Compound & Space group & Theory & ρ_calc [g/cm³] \\
\hline
Ba2CaZn & P4/mmm & DFT-r2SCAN & 3.61 \\